Calculated properties

Q: What does SG4 give for Sc2InAgSe4 in P2/m?
A: The unit cell volume is 178.9 Å³ and the number of atoms in the cell is 8.